## Hg2OBr (#15)
r2SCAN+rVV10 results
mass density: 9.69 g/cm^3
E_compound − E_competing phases: 5 meV/atom
crystal binding energy relative to isolated atoms: 1.92 eV per atom

## Li3As (#194), uniaxial strain ε = +2% along [0001]
DFT-PBEsol results
lowest zone-centre optic mode frequency (negative when imaginary): 81.03 cm-1
mean phonon thermal conductivity κ_ph at a temperature of 300 K: 2.995 W/m·K
κ_L perpendicular to c at room temperature: 3.080 W/m·K
lattice thermal conductivity κ_L along c at room temperature: 2.824 W/m·K
average lattice thermal conductivity of the isotopically pure crystal at room temperature: 3.005 W/m·K

## Ca2CuZn2P3 (#194)
DFT (r2SCAN) results
conduction-band density of states effective mass: 1.44 m_0
smallest principal value of the conduction-band effective mass tensor: 0.39 m_0
maximum directional electron effective mass: 0.66 m_0
energy separation to the next conduction band at the CBM: 0.05 eV
hole density-of-states effective mass: 0.72 m_0
smallest principal effective mass of holes: 0.23 m_0

## BaMgGe (#129)
DFT-PBE results
mass density: 4.45 g/cm^3
E_compound − E_competing phases: -107 meV/atom
crystal binding energy relative to isolated atoms: 2.92 eV per atom
density of states at the Fermi level: 0.10 per eV per atom
expt.: density = 4.54 g/cm³ (anti-PbFCl type, directly measured density)